Within HSE06 hybrid DFT, Ag2HfRb2S4 [C222] is found to have a conventional cell volume of 511.8 Å³ and a number of atoms in the cell of 18.
Ni2TeY2 [P-6m2] was studied in r2SCAN meta-GGA, where its cell volume (5 atoms) equals 111.1 Å³.
Within SCAN+rVV10, yttrium scandate [R3c] is found to have a volume of the unit cell (hexagonal axes, Z = 6) of 383.2 Å³ and a volume per atom of 12.77 Å³.
Within r2SCAN meta-GGA, Si6Th5 [Cmmm] is found to have a volume of the unit cell of 512.4 Å³ and a number of formula units Z of 2.
ordered InP0.5As0.5 [P3m1] was studied in GFN1-xTB (tight binding), where its volume of the unit cell equals 327.3 Å³ and its number of atoms in the cell equals 12.
ordered Hf0.5Ti0.5O2 [P-3m1] was studied in MACE-MPA-0 (machine-learned potential), where its conventional cell volume equals 332.7 Å³, its number of atoms in the cell equals 12 and its volume per atom equals 27.72 Å³.
ordered HfS1.5Se0.5 [P3m1] was studied in PBE+D3(BJ), where its unit-cell volume (6 atoms) equals 132.2 Å³.
Within r2SCAN meta-GGA, Ba7CuAl17Se32 [P1] is found to have a unit cell volume (Z = 1) of 1635 Å³.